* AlGaBi2S4 [C2/m]: DFT-PBEsol volume of the conventional unit cell 702.1 Å³, number of formula units Z 4
* KRbLaYTe2S2 [P2/m]: r2SCAN+rVV10 volume of the conventional unit cell 267.0 Å³, number of atoms in the cell 8
* Ta2NbAsO10 [Amm2]: DFT-PBE volume of the conventional unit cell (Z = 2) 458.2 Å³
* ordered CdS0.5Te0.5 [P3m1]: DFT-PBEsol volume of the conventional unit cell 117.2 Å³, number of atoms in the cell 4
* gamma-Si3N4 [Fd-3m]: revPBE+D3(BJ) volume of the conventional unit cell 453.7 Å³, number of formula units Z 8, volume per atom 8.102 Å³
* CaIn2O4 [Fd-3m]: DFT-r2SCAN volume of the conventional unit cell 799.1 Å³, number of atoms in the cell 56, volume per atom 14.27 Å³
* Ti2C [P-3m1]: SCAN volume of the conventional unit cell (Z = 1) 39.45 Å³
* Pb2BiTaO6 [P4/mmm]: DFT-PBE volume of the conventional unit cell 159.4 Å³, number of atoms in the cell 10
* LiNiO2 [Pmmn]: r2SCAN+U volume of the conventional unit cell 66.80 Å³, number of atoms in the cell 8
* CdHg2Zn2Te5 [R3m]: PET-MAD-S 1.6 (machine-learned potential) volume of the conventional unit cell (hexagonal axes) 976.8 Å³, number of formula units Z 3
* Al2SiO5 [Pnnm]: PET-OMat-S (machine-learned potential) volume of the conventional unit cell 352.6 Å³, number of formula units Z 4
* chalcopyrite AgGaS2: PBE0 volume of the conventional unit cell (Z = 4) 347.8 Å³, volume per atom 21.74 Å³